TiIn2BaF8 (space group P2/m); r2SCAN+U; electrons per atom (filled shells, Ba 5p): 5.9; band centre from the valence band top (filled shells, Ba 5p): -11.95 eV; electrons per atom (filled shells, In 5s): 1.8; band centre from the valence band top (filled shells, In 5s): -1.80 eV; electrons per atom (filled shells, In 5p): 0.5; band centre from the valence band top (filled shells, In 5p): -4.25 eV
CeCl2F (space group C2/c); r2SCAN+U; electrons per atom (filled shells, Ce 5d): 1.1; band centre from the valence band top (filled shells, Ce 5d): -4.33 eV; electrons per atom (filled shells, Ce 4f): 1.2; band centre from the valence band top (filled shells, Ce 4f): -0.22 eV; electrons per atom (filled shells, Cl 3p): 5.4; band centre from the valence band top (filled shells, Cl 3p): -3.03 eV
VTe2 (space group R-3m); r2SCAN+rVV10; electrons per atom (filled shells, V 3d): 3.9; band centre from the Fermi level (filled shells, V 3d): -1.80 eV; electrons per atom (filled shells, Te 5s): 1.9; band centre from the Fermi level (filled shells, Te 5s): -11.24 eV; electrons per atom (filled shells, Te 5p): 4.3; band centre from the Fermi level (filled shells, Te 5p): -2.89 eV
RbPbBr3 (space group Pnma); r2SCAN+rVV10; electrons per atom (filled shells, Rb 4p): 6.0; band centre from the valence band top (filled shells, Rb 4p): -9.61 eV; electrons per atom (filled shells, Pb 6s): 2.0; band centre from the valence band top (filled shells, Pb 6s): -6.42 eV; electrons per atom (filled shells, Pb 6p): 1.4; electrons per atom (filled shells, Br 4p): 5.5